Formula, Space group, System, Theory, Total magnetic moment difference (cell with one vacancy minus perfect cell) [μ_B]
GaPt7, "Fm-3m, no. 225", neutral Ga monovacancy, r²SCAN, 0.00
Sr5Ru3H16, R3m, neutral Ru vacancy, r²SCAN, 0.00